Computed values

Crystal; Space group; Theory; Remark; Result
Ca₂TlKBr₆; No. 146; HSE06; -; "volume of the conventional unit cell (hexagonal axes) 1073 Å³; number of atoms in the cell 30; volume per atom 35.78 Å³"
LaCl₂Br; No. 166; r2SCAN+D3(BJ); -; "volume of the conventional unit cell (hexagonal axes, 24 atoms) 666.4 Å³; volume per atom 27.77 Å³"
Ni₅GeSn; No. 123; PBEsol; -; "volume of the conventional unit cell 89.87 Å³; number of formula units Z 1; volume per atom 12.84 Å³"
Pt₂Y₃; No. 127; r²SCAN; -; volume of the conventional unit cell (10 atoms) 237.6 Å³
Rh3Cu7; Cm; PET-OMat-S (machine-learned potential); -; "volume of the conventional unit cell 252.9 Å³; number of formula units Z 2; volume per atom 12.65 Å³"
ZnDyAsO; No. 129; r²SCAN; -; volume of the conventional unit cell (Z = 2) 136.7 Å³
Y₃B₂; No. 47; r²SCAN; -; volume of the conventional unit cell (80 atoms) 1653 Å³
Y2Hf3Si4; P21/c; r²SCAN; -; "volume of the conventional unit cell 352.4 Å³; number of formula units Z 2"
Al₂Y₂Sc₃N₇; No. 160; PBEsol; -; volume of the conventional unit cell (hexagonal axes, Z = 3) 471.3 Å³
ZnLi₂GeTe₄; No. 121; MACE-MPA-0 (machine-learned potential); -; "volume of the conventional unit cell 486.1 Å³; number of formula units Z 2"
Ca₃Ba₁₃; No. 38; r²SCAN; -; "volume of the conventional unit cell 1988 Å³; number of formula units Z 2; volume per atom 62.12 Å³"
MgCs₂H₄; No. 139; HSE06; -; "volume of the conventional unit cell 277.0 Å³; number of formula units Z 2"
scandium oxyorthosilicate; No. 36; HSE12; -; volume of the conventional unit cell (Z = 4) 365.3 Å³
cadmium chloride hydroxide; No. 186; r2SCAN+rVV10; -; "volume of the conventional unit cell (8 atoms) 117.8 Å³; volume per atom 14.73 Å³"
Zn2Ni2O3(O2); R-3m; r2SCAN+U; -; volume of the conventional unit cell (hexagonal axes, 27 atoms) 256.8 Å³
cubic BiRb₃; -; PET-MAD-S 1.6 (machine-learned potential); -; volume of the conventional unit cell (Z = 4) 718.8 Å³
TiNiF₆; No. 148; r2SCAN+U; -; "volume of the conventional unit cell (hexagonal axes) 302.9 Å³; number of formula units Z 3"
InAl₃La₄O₄; No. 107; PBEsol; -; "volume of the conventional unit cell 531.5 Å³; number of formula units Z 2"
InPt₂Ti₂Sb; No. 122; HSE06; -; "volume of the conventional unit cell 469.1 Å³; number of formula units Z 4; volume per atom 19.55 Å³"
AlCu₂Ru; No. 164; PBEsol; -; "volume of the conventional unit cell 50.97 Å³; number of formula units Z 1"
Pb3Cd3S2Se4; P-3m1; PET-OMat-S (machine-learned potential); -; "volume of the conventional unit cell 309.9 Å³; number of formula units Z 1"
HgPdRa; No. 194; PBE; -; "volume of the conventional unit cell 188.9 Å³; number of formula units Z 2"
BiMg₂Sr₄P₃; No. 8; PET-OMat-S (machine-learned potential); -; "volume of the conventional unit cell 588.9 Å³; number of formula units Z 2"
hcp Re; P63/mmc; SevenNet-l3i5 (machine-learned potential); -; "volume of the conventional unit cell 30.18 Å³; number of atoms in the cell 2; volume per atom 15.09 Å³"
Bi₂CuKCs₄; No. 166; HSE06; -; volume of the conventional unit cell (hexagonal axes, 24 atoms) 1121 Å³
Zn₂N; No. 136; LDA; -; "volume of the conventional unit cell (6 atoms) 71.17 Å³; volume per atom 11.86 Å³"
Pb3S2Se; P-3m1; PBE; -; "volume of the conventional unit cell 170.8 Å³; number of formula units Z 1"
VWO5; P-1; r2SCAN+U; -; "volume of the conventional unit cell 180.3 Å³; number of formula units Z 2"
BaYNi2Si2; P4mm; r²SCAN; doubtful: it relaxed to a cell whose proportions differ from the given one's by over 8%; "volume of the conventional unit cell 133.5 Å³; number of atoms in the cell 6; volume per atom 22.25 Å³"
WMo₃Te₈; No. 44; rev-vdW-DF2; -; "volume of the conventional unit cell 609.0 Å³; number of formula units Z 2"
NbNiCd; F-43m; MACE-MPA-0 (machine-learned potential); -; volume of the conventional unit cell (12 atoms) 214.3 Å³
Heusler SnCaLi₂; -; HSE06; -; "volume of the conventional unit cell 331.2 Å³; number of atoms in the cell 16"